Computed values

Calculations on sulvanite-type copper tantalum telluride with r2SCAN+rVV10 yield a density of 7.12 g/cc, an energy above the convex hull of competing phases of -70 meV per atom and an atomization energy per atom of 4.14 eV atom⁻¹.

Measurements on Rh2O3 (rhombohedral, R-3c) find a density of 8.2 g/cm³. Calculations on Rh2O3 (dirhodium trioxide) (No. 12) with r²SCAN yield a density of 7.16 g/cc, an energy above the convex hull of competing phases of 156 meV per atom and an atomization energy per atom of 4.62 eV atom⁻¹.

With r²SCAN, we obtain for Ta3Rh2IrSn3 (No. 44) a density of 12.23 g/cc, an energy above the convex hull of competing phases of 0 meV per atom and an atomization energy per atom of 6.30 eV atom⁻¹.

With r2SCAN+rVV10, we obtain for CsRbCd2F6 (No. 123) a density of 5.36 g/cc, an energy above the convex hull of competing phases of -1 meV per atom and an atomization energy per atom of 3.72 eV atom⁻¹.

Experiment gives HfGeSe (P4/nmm) a density of 9.8 g/cm³ (tetragonal, X-ray density from lattice parameters). With GGA-PBE, we obtain for HfGeSe (No. 129) a density of 9.56 g/cc, an energy above the convex hull of competing phases of -22 meV per atom, an atomization energy per atom of 5.18 eV atom⁻¹ and a DOS(E_F) of 0.14 per eV per atom.

Calculations on RbCu2TaTe4 (No. 40) with GGA-PBE yield a density of 5.69 g/cc, an energy above the convex hull of competing phases of -37 meV per atom and an atomization energy per atom of 3.66 eV atom⁻¹.

Calculations on ScNi3 (No. 194) with r²SCAN yield a density of 7.12 g/cc, an energy above the convex hull of competing phases of -5 meV per atom, an atomization energy per atom of 4.89 eV atom⁻¹ and a DOS(E_F) of 0.92 per eV per atom.

When ZrCl4 (P2/c) is measured, the density is 2.8 g/cm³ (specific gravity). Calculations on ZrCl4 (zirconium chloride) (No. 13) with r2SCAN+D4 yield a density of 2.74 g/cc and an energy above the convex hull of competing phases of -445 meV per atom.

With r²SCAN, we obtain for LiInRh4O8 (No. 216) a density of 6.79 g/cc, an energy above the convex hull of competing phases of 5 meV per atom and an atomization energy per atom of 4.67 eV atom⁻¹.

Calculations on Re2TcC (No. 164) with GGA-PBE yield a density of 16.13 g/cc, an energy above the convex hull of competing phases of 27 meV per atom, an atomization energy per atom of 7.63 eV atom⁻¹ and a DOS(E_F) of 0.47 per eV per atom.

With GGA-PBE, we obtain for Rb2Ca2O3(O2)5 (No. 6) a density of 2.84 g/cc, an energy above the convex hull of competing phases of 61 meV per atom, an atomization energy per atom of 3.66 eV atom⁻¹ and a DOS(E_F) of 0.13 per eV per atom.

With vdW-DF3-opt2, we obtain for SnGeO2 (No. 5) a density of 5.09 g/cc.

With r²SCAN, we obtain for Ni2PtSi (I4/mcm) a density of 11.83 g/cc, an atomization energy per atom of 5.40 eV atom⁻¹ and a DOS(E_F) of 0.271 per eV per atom.

With GGA-PBE, we obtain for LaAuTe (No. 62) a density of 8.71 g/cc, an energy above the convex hull of competing phases of 37 meV per atom and an atomization energy per atom of 4.39 eV atom⁻¹.

Calculations on Ba4SnTeS4 (P21/m) with r²SCAN yield a density of 4.63 g/cc and an atomization energy per atom of 4.53 eV atom⁻¹.

Calculations on KAg3Cd(CN)6 (P312) with r²SCAN yield a density of 3.10 g/cc, an energy above the convex hull of competing phases of 310 meV per atom and an atomization energy per atom of 4.79 eV atom⁻¹.